Q: What does DFT-r2SCAN give for monoclinic Pd2RhO4 (C2/m, monoclinic)?
A: The number of electrons in occupied 4d states per Pd atom is 8.5, the centre of gravity of the occupied Pd 4d states with respect to the Fermi energy is -3.09 eV, the number of electrons in occupied 4d states per Rh atom is 7.0, the centre of gravity of the occupied Rh 4d states with respect to the Fermi energy is -3.28 eV, the number of electrons in occupied 2p states per O atom is 4.8 and the centre of gravity of the occupied O 2p states with respect to the Fermi energy is -4.38 eV.